Calculations on MgZrN2 [R-3m] with PET-OMAD-S+D3(BJ) (machine-learned potential) yield a volume of the unit cell (hexagonal axes) of 132.1 Å³ and a number of formula units Z of 3. Calculations on CoTiN [P4/nmm] with DFT (r2SCAN) yield a volume of the unit cell (6 atoms) of 61.14 Å³ and a volume per atom of 10.19 Å³. With DFT (PBEsol), we obtain for ZrNbSi2 [Pmc2_1] a unit cell volume (Z = 2) of 129.1 Å³. With HSE06+D3, we obtain for Ti6BS13Cl [R3] a unit cell volume (hexagonal axes, Z = 3) of 1264 Å³. With MACE-MPA-0 (machine-learned potential), we obtain for CuInSb [I4mm] a volume of the conventional unit cell of 132.5 Å³ and a number of formula units Z of 2. Calculations on CuSb2Te [P-3m1] with r²SCAN+D4 yield a unit cell volume (Z = 2) of 218.3 Å³. With DFT (r2SCAN), we obtain for PrNi2Bi2 [P4/nmm] a volume of the conventional unit cell (10 atoms) of 217.5 Å³ and a volume per atom of 21.75 Å³. With r²SCAN+U, we obtain for CrWO4 [P2_1/c] a volume of the unit cell of 128.6 Å³ and a number of formula units Z of 2. Calculations on wurtzite GaAs with GFN1-xTB (tight binding) yield a unit-cell volume of 96.31 Å³, a number of formula units Z of 2 and a volume per atom of 24.08 Å³. With MACE-MPA-0 (machine-learned potential), we obtain for LaSc6AlN8 [Pmm2] a cell volume V (Z = 1) of 193.6 Å³ and a volume per atom of 12.10 Å³. Calculations on Zr32O9N27 [P3m1] with DFT (r2SCAN) yield a unit-cell volume (68 atoms) of 839.1 Å³. With DFT (r2SCAN), we obtain for MgIr2Si [Cmcm] a cell volume of 228.2 Å³, a number of formula units Z of 4 and a volume per atom of 14.26 Å³.